[DFT-PBEsol] Hf3Ge3N8 [Imm2]: unit cell volume = 333.4 Å³, number of formula units Z = 2
[DFT-r2SCAN] CuPt-ordered Ga2PAs [R3m, #160]: unit cell volume (hexagonal axes) = 257.4 Å³, number of formula units Z = 3, volume per atom = 21.45 Å³
[DFT-r2SCAN] LuBi3O6 [R-3, #148]: unit cell volume (hexagonal axes, Z = 6) = 1010 Å³, volume per atom = 16.83 Å³
[BEEF-vdW] Y2Ta2Rh3 [R-3m]: unit cell volume (hexagonal axes, 21 atoms) = 440.9 Å³
[DFT-PBE] SnGe [F-43m, #216]: unit cell volume = 240.0 Å³, number of formula units Z = 4
[HSEsol] Ba4Cu3Ge20 [Pm-3n, #223]: unit cell volume = 1191 Å³, number of formula units Z = 2
[DFT-PBEsol] Ba3Sr2CaPd3Ag3 [C2]: unit cell volume (24 atoms) = 697.5 Å³
[HSE06+D3] POBr3 [Pnma]: unit cell volume (20 atoms) = 546.8 Å³
[DFT-HSE06] HfAu4 [I4/m, #87]: unit cell volume = 178.1 Å³, number of atoms in the cell = 10
[DFT-PBEsol] Mg2SnPbPAs3 [P1, #1]: unit cell volume = 220.2 Å³, number of atoms in the cell = 8, volume per atom = 27.53 Å³
[DFT-r2SCAN] K2GaCl5 [I4mm]: unit cell volume = 471.1 Å³, number of atoms in the cell = 16, volume per atom = 29.45 Å³
[SevenNet-0 (machine-learned potential)] MnPt2Ni2 [C2/m, #12]: unit cell volume (10 atoms) = 136.3 Å³
[rev-vdW-DF2] Co4GeSi3 [R3]: unit cell volume (hexagonal axes) = 268.8 Å³, number of formula units Z = 3
[vdW-DF3-opt1] Sc4Au3Cu [P4/mmm, #123]: unit cell volume = 146.9 Å³, number of atoms in the cell = 8, volume per atom = 18.36 Å³
[DFT-r2SCAN] Ta4VS8 [P6_3/mmc, #194]: unit cell volume = 469.8 Å³, number of formula units Z = 2
[Stillinger-Weber (force field)] Cd2Zn4SSe5 [Cm, #8]: unit cell volume = 572.9 Å³, number of formula units Z = 2
[DFT-r2SCAN] La6Au3N [P2_1/c, #14]: unit cell volume (20 atoms) = 578.4 Å³, volume per atom = 28.92 Å³
[DFT-HSE06] RbKAuAs [P21/m]: unit cell volume (8 atoms) = 255.3 Å³, volume per atom = 31.91 Å³
[DFT-r2SCAN] Ca2MgWO6 [P21/c]: unit cell volume = 231.2 Å³, number of atoms in the cell = 20, volume per atom = 11.56 Å³
[PET-OMat-S+D3(BJ) (machine-learned potential)] calcium zirconium sulfide [Pnma, #62]: unit cell volume (Z = 4) = 418.7 Å³, volume per atom = 20.94 Å³
[DFT-PBEsol] TaNb6VC4 [P3m1, #156]: unit cell volume = 160.9 Å³, number of formula units Z = 1, volume per atom = 13.41 Å³
[DFT-PBE] lithium aluminum disulfide [R3m, #160]: unit cell volume (hexagonal axes, Z = 3) = 243.2 Å³
[DFT-PBE] BaTaO3 [Pm-3m, #221]: unit cell volume (5 atoms) = 69.93 Å³
[DFT-r2SCAN] BaSrPd2As2 [P-3m1, #164]: unit cell volume = 149.7 Å³, number of formula units Z = 1, volume per atom = 24.95 Å³
[rev-vdW-DF2] Sc3Zr [Pm-3m, #221]: unit cell volume (4 atoms) = 93.18 Å³, volume per atom = 23.30 Å³
[PET-MAD-S 1.6+D3(BJ) (machine-learned potential)] HgI2Cl [P1, #1]: unit cell volume (8 atoms) = 291.2 Å³
[DFT (LDA)] Cr2SeTe [P4mm, #99]: unit cell volume = 76.24 Å³, number of formula units Z = 1
[DFT-r2SCAN] CuCd2GaTe4 [Pmn2_1, #31]: unit cell volume = 498.5 Å³, number of formula units Z = 2
[DFT-r2SCAN] MgZrIn6 [P4/mmm, #123]: unit cell volume (Z = 1) = 183.9 Å³
[DFT-r2SCAN] NaCu2VSe4 [P-42m, #111]: unit cell volume = 220.1 Å³, number of formula units Z = 1
[OFR2] 1T-palladium diselenide: unit cell volume = 58.91 Å³, number of atoms in the cell = 3, volume per atom = 19.64 Å³
[DFT-HSE06] CuIn3Sb2Te2 [P-4m2, #115]: unit cell volume (8 atoms) = 262.6 Å³